Q: What does r2SCAN give for Y2Pd8As in P4/mmm?
A: The interband ε2 (3 eV) is 15 and the interband ε2 (5 eV) is 8.5.

Q: What does HSE06 give for NaMg6AlGe3O13(OH)F in P-1?
A: The computed band gap is 4.84 eV.

Task: estimate the r2SCAN result for AuV2O6 in C2/c.
Answer: mean spins with what they induce (Au) 0.64 μB

Task: estimate the r2SCAN result for La3IrPd2Sn3 in P-62m.
Answer: electrons per atom (filled shells, Pd 4d) 9.2, band centre from the Fermi level (filled shells, Pd 4d) -3.29 eV, electrons per atom (filled shells, Sn 5s) 1.3, band centre from the Fermi level (filled shells, Sn 5s) -7.42 eV, electrons per atom (filled shells, Sn 5p) 2.7 and band centre from the Fermi level (filled shells, Sn 5p) -2.52 eV

Q: What does r2SCAN give for AgScP2O7 in C2?
A: The electrons per atom (filled shells, Ag 4d) is 9.9, the band centre from the valence band top (filled shells, Ag 4d) is -1.43 eV, the electrons per atom (filled shells, Sc 3d) is 1.1, the band centre from the valence band top (filled shells, Sc 3d) is -5.03 eV, the electrons per atom (filled shells, P 3p) is 1.1 and the band centre from the valence band top (filled shells, P 3p) is -6.78 eV.

Q: What does r2SCAN give for Cu4AlSi in Cmcm?
A: The volume is 12.7 Å³ per atom.

Task: estimate the HSE06 result for Al 2p3/2 core electrons in D022 vanadium trialuminide.
Answer: binding energy from the Fermi level 72.51 eV

Task: estimate the r2SCAN result for CaY2Au3 in P4/mmm.
Answer: volume 23.3 Å³ per atom

Q: What does r2SCAN+rVV10 shifted to the HSE06 gap give for NH4SmHP3O10 in P-1 (remark: 4f levels left out)?
A: The onset of direct absorption at 1 per μm is 8.20 eV, the computed onset above band gap is 0.71 eV, the onset of direct absorption at 10 per μm is 8.68 eV, the direct absorption at 589 nm is 0.00 per μm and the efficiency of an ideal solar cell 0.5 μm thick by direct absorption is 0.0 %.

Q: What does r2SCAN give for a (010)-oriented SrCuBiS3 surface in P21/m (d_slab = 5.9 Å)?
A: The surface ionization energy is 4.40 eV.

Q: What does HSE06 with spin–orbit coupling give for hole carriers in Rb2P3 in Fmmm?
A: The Seebeck coefficient at 900 K (doping 1e+18 per cm³) is 626 μV/K, the Seebeck coefficient at 900 K (doping 1e+19 per cm³) is 429 μV/K, the Seebeck coefficient at 900 K (doping 1e+20 per cm³) is 239 μV/K and the Seebeck coefficient at 900 K (doping 1e+21 per cm³) is 87 μV/K.

Task: estimate the HSE06 result for NaTlSe in Pnma.
Answer: computed least direct gap 1.74 eV, computed band gap with spin-orbit coupling 1.35 eV and computed least direct gap with spin-orbit coupling 1.61 eV

Task: estimate the PBEsol result for RuBe2Al4 in Cmmm.
Answer: net magnetic moment 0.00 μB per atom

Q: What does r2SCAN give for Ca4In3Sn in P4/mmm?
A: The unscreened plasma energy of free electrons is 5.67 eV, the least unscreened plasma energy over polarisations is 5.34 eV, the lowest plasmon is 11.49 eV, the plasmonic quality −ε1/ε2 at 633 nm is 1.1, the sunlight absorbed by an opaque piece is 31 % and the daylight through a 10 nm film is 41 %.

Q: What does r2SCAN with spin–orbit coupling give for conduction-band electrons in β-dicalcium silicate in P21/c?
A: The Seebeck coefficient at 900 K (doping 1e+18 per cm³) is -552 μV/K, the Seebeck coefficient at 900 K (doping 1e+19 per cm³) is -355 μV/K, the Seebeck coefficient at 900 K (doping 1e+20 per cm³) is -170 μV/K and the Seebeck coefficient at 900 K (doping 1e+21 per cm³) is -39 μV/K.

Task: estimate the PBEsol result for CdPbSeTe in P4/nmm (P = 3 GPa) (remark: doubtful).
Answer: reflectance at 589 nm 58.74 %, refractive index at 589 nm 5.153 and extinction coefficient at 589 nm 3.478

Q: What does r2SCAN+rVV10 give for the cubic AlSb(110)/monoclinic ScTaO4(110) interface?
A: The work of separation is 0.74 J/m², the shortest distance across is 1.76 Å and the interface dipole is 0.88 eV.

Q: What does r2SCAN give for a (001)-oriented LaMn2Si2 surface in I4/mmm?
A: The work function is 2.23 eV.

Task: estimate the r2SCAN+rVV10 result for RbNa2I3 in Immm.
Answer: volume 39.5 Å³ per atom

Task: estimate the r2SCAN result for the (110) surface of Co2SiP in C2/m (no spin).
Answer: surface energy 1.59 J/m²

Q: What does r2SCAN give for SrCaSn(PO4)2 in P21/m?
A: The formation energy is -2.73 eV per atom.

Task: estimate the r2SCAN result for KPd2F5 in Pnma.
Answer: mean Bader charge (K) 0.92 e, mean Bader charge (Pd) 1.20 e and mean Bader charge (F) -0.67 e

Task: estimate the r2SCAN result for ZrNi2P2 in I4/mmm.
Answer: permittivity at 633 nm (ε1) 0.26 and permittivity at 633 nm (ε2) 20

Task: estimate the PBEsol result for AuCuSb in F-43m.
Answer: lowest optical phonon at the zone centre (negative if imaginary) 98.58 cm⁻¹

Q: What does HSE06 give for Pt2MgGa in P4/mmm?
A: The formation energy is -0.88 eV per atom.

Task: estimate the r2SCAN+rVV10 result for the 119Sn Mössbauer spectrum of Cs4BaSn3Se9 in R3.
Answer: isomer shift against CaSnO3 or SnO2 (Sn) 1.54 mm/s, quadrupole splitting (Sn) -0.89 mm/s, field gradient Vzz (Sn) 9.74 ×10²¹ V/m² and field gradient's asymmetry (Sn) 0.82

Task: estimate the r2SCAN result for LaCu3Se3 in R-3.
Answer: volume 21.2 Å³ per atom

Q: What does r2SCAN give for Sc3AlCrN5 in R3m?
A: The magnetisation is 0.00 T and the lead of parallel spins over the best other order is -119 meV per magnetic atom.

Q: What does r2SCAN+rVV10 give for 1L-PtSe2/1L-WSe2?
A: The binding energy is 16.1 meV/Å², the spacing is 3.54 Å and the interface dipole is 0.0991 eV.

Task: estimate the HSE06+D3(BJ) result for AuNCO in R-3.
Answer: computed smallest direct gap 3.000 eV

Task: estimate the r2SCAN result for NpP2 in P4/nmm.
Answer: computed band gap 0.00 eV

Q: What does PBEsol give for a neutral Sb vacancy in LaYSbTe in R3m (28-atom cell)?
A: The density of states within about 0.4 eV of the Fermi level is 0.512 states/eV per atom.